Q: What does r2SCAN+rVV10 shifted to the HSE06 gap give for Rb2LiNbSe4 [Fddd]?
A: The computed absorption edge offset above E_g is 0.11 eV, the direct absorption onset at α = 10 μm⁻¹ is 2.89 eV, the α at 589 nm (direct transitions only) is 0.00 per μm and the theoretical maximum power conversion efficiency of a 0.5 μm thick solar cell from direct absorption is 10.6 %.

Task: estimate the r2SCAN+rVV10 shifted to the HSE06 gap result for CsEr2Ag3Te5 [Cmcm] (remark: 4f levels left out).
Answer: computed absorption edge offset above E_g 0.45 eV, direct absorption onset at α = 10 μm⁻¹ 2.57 eV, α at 589 nm (direct transitions only) 0.82 per μm and theoretical maximum power conversion efficiency of a 0.5 μm thick solar cell from direct absorption 16.5 %